Simulation summary

With DFT-PBE, we obtain for trigonal Bi2Mg2Sr in P-3m1 a conventional cell volume (5 atoms) of 163.5 Å³.
Calculations on monoclinic Ag3Ca4PdZn2 in C2 with DFT-HSE06 yield a conventional cell volume of 478.7 Å³ and a number of atoms in the cell of 20.
Calculations on triclinic BiInO8Ta2 in P-1 with DFT-HSE06 yield a conventional cell volume of 305.6 Å³ and a number of atoms in the cell of 24.
Calculations on hexagonal Cl2INa in P63/mmc with DFT-HSE06 yield a conventional cell volume (Z = 2) of 265.1 Å³.